Simulation summary

* Ca2Co2N3 (calcium cobalt nitride) (C2/m, monoclinic): PBEsol lattice parameter along the a axis 9.872 Å, unit-cell edge length b 3.313 Å, lattice parameter c 5.469 Å, density 4.673 g/cm³, average nearest-neighbor distance 2.008 Å, angle between the a and c axes of the conventional cell 107.5 deg
* M-type gadolinium tantalate (C2/c, monoclinic), Li substituting for Ta (Li_Ta), substituted fraction x = 1/4: PBEsol lattice parameter along the a axis 6.899 Å, unit-cell edge length b 10.98 Å, lattice parameter c 5.099 Å, avg. dopant–NN distance (4 neighbors) 2.059 Å, change in cell volume per atom -0.522 %
* InAlPSb (R3m, rhombohedral): r2SCAN lattice parameter along the a axis 4.234 Å, lattice parameter c 42.22 Å, density 4.478 g/cm³, average nearest-neighbor distance 2.558 Å
* D03 triiron silicide, Ru substituting for Si (Ru_Si), substituted fraction x = 1/8: r2SCAN lattice parameter along the a axis 5.658 Å, avg. dopant–NN distance (8 neighbors) 2.479 Å, change in cell volume per atom 1.976 %